Calculated properties

Sc3Au3Sb4 in I-43d | r2SCAN shifted to the HSE06 gap | refractive index in the long-wavelength limit 5.05 | electronic contribution to the dielectric constant 25.5 | n at 589 nm 5.60 | direct absorption onset at α = 1 μm⁻¹ 1.14 eV | theoretical onset energy in excess of the band gap Eg 0.32 eV | direct absorption onset at α = 10 μm⁻¹ 1.36 eV
Bi2CoSnO6 in P21/c | r2SCAN+U | principal EFG component Vzz at the Bi site -11.4 ×10²¹ V/m² | ηQ(Bi) 0.89 | modulus of the bismuth nuclear quadrupole coupling e²Qq/h 116 MHz | position of the highest-frequency peak in the bismuth NQR spectrum 18.0 MHz | principal EFG component Vzz at the Co site 9.92 ×10²¹ V/m² | ηQ(Co) 0.37
LaNi2In in Pmma | r²SCAN | bare intraband plasma frequency ħω_p 3.60 eV | lowest bare plasma energy over all polarisations 3.26 eV | first (lowest) plasmon energy 12.11 eV | −ε1/ε2 at 633 nm 0.06 | solar absorptance at zero transmittance 39 % | visible light transmission (VLT) through a 10 nm film 25 %
Ca2VO4Cl in Pbcm | r²SCAN | one-dimensional r.m.s. amplitude of vibration of calcium atoms at 298 K 0.094 Å | one-dimensional r.m.s. amplitude of vibration of vanadium atoms at 298 K 0.072 Å | one-dimensional r.m.s. amplitude of vibration of oxygen atoms at 298 K 0.100 Å | one-dimensional r.m.s. amplitude of vibration of chlorine atoms at 298 K 0.125 Å
SrNiSnGe2 in I4mm | MACE-MPA-0 (machine-learned potential) | Voigt–Reuss–Hill shear modulus 29.43 GPa | Young's modulus E in the Hill approximation 77.24 GPa | elastic constant C11 104.9 GPa | elastic constant C12 46.29 GPa | elastic constant C13 51.39 GPa | elastic constant C33 109.3 GPa
BaSrMgAs2 in Cmc21 | r2SCAN+rVV10 | lattice vibrational free energy at 50 K 25 meV/atom | lattice vibrational free energy at 100 K 20 meV/atom | lattice vibrational free energy at 200 K -4 meV/atom | lattice vibrational free energy at 298 K -38 meV/atom | lattice vibrational free energy at 600 K -188 meV/atom | lattice vibrational free energy at 1000 K -446 meV/atom
Mg2Zn2STe3 in Pmm2, on the lattice of Mg2Cd2STe3 | MACE-MPA-0 (machine-learned potential) | minimum optical phonon frequency ω_min at the Γ point (imaginary modes negative) -45.07 cm^-1
a-HfO2 with a BeIn overlayer | r2SCAN with HSE06 band edges (remark: a learned potential made the glass; doubtful) | p-SBH 4.24 eV
K3Sr2NpS6 in C2/m | r2SCAN+rVV10 | heat of formation -1.88 eV per atom
K4UTa3O12 in Im-3m | r2SCAN+U | heat of formation -3.03 eV per atom
NaBa3Ti5Ta3O21 in Cmc21 | HSE06 | theoretical direct band gap 3.86 eV
Cu3Ag2Al8 in Cmmm | r²SCAN | heat of formation -0.09 eV per atom
Ba4Pt9In13 in P-6m2 | r²SCAN | 5p-projected electron count per In site in the occupied bands 2.1 | occupied In 5p band centre relative to EF -3.27 eV
magnesium metavanadate in C2/m, -2.4% biaxial strain in (010), no Poisson relaxation | r²SCAN | minimum optical phonon frequency ω_min at the Γ point (imaginary modes negative) 123.0 cm^-1
InNbBr6 in P312 | r2SCAN+rVV10 | crystal density 4.52 g/cm³ | E_compound − E_competing phases 84 meV/atom | crystal binding energy relative to isolated atoms 3.26 eV per atom
Cs3TlZn2Br8 in P-3m1 | r2SCAN+rVV10 | mh (∥ ab) 2.3 m₀ | mh* along c 6.3 m₀
a-HfO2 with a largely disordered PbRh overlayer, interfacial oxygen 2 nm⁻² | r²SCAN (remark: a learned potential made the glass) | vacuum work function of the electrode cleaved from the insulator 4.971 eV | work of adhesion Wad for rigid separation 1.903 J/m^2
Sc6CoSb2 in P-62m | r²SCAN | real part of the relative permittivity at 633 nm 3.1 | imaginary part of the relative permittivity at 633 nm 15
Ti2TaRh3 in P4/mmm | r²SCAN | wavelength of the reflectance dip 460 nm | dip reflectivity R_dip 51 %
bixbyite indium sesquioxide, defect pair of Mo at the In position and F at the O position | r²SCAN | (4+/3+) level relative to the valence band maximum 0.71 eV | (3+/2+) level relative to the valence band maximum 1.36 eV
PrNHCl in P63mc | r²SCAN | 5d-projected electron count per Pr site in the occupied bands 1.4 | occupied Pr 5d band centre relative to the VBM -1.91 eV | 2p-projected electron count per N site in the occupied bands 4.2 | occupied N 2p band centre relative to the VBM -1.30 eV | 1s-projected electron count per H site in the occupied bands 0.3 | occupied H 1s band centre relative to the VBM -3.77 eV
film of YRh2 (110) on MgS (100), coincidence cell 2 | r2SCAN+rVV10 (remark: this method failed a lab check: work of separation) | work of separation (WoS) 1.69 J/m^2
Na3MgRu2O6 in P-1 | r²SCAN | theoretical direct band gap 0.31 eV
HgBeSe2 in Pna21, N at the Se position, Wyck. 4a, frac. coords. 0.05 0.6 0.67 | HSE06 | (+/−) level relative to the valence band maximum 0.38 eV | (+/−) level's depth below the conduction band minimum 1.54 eV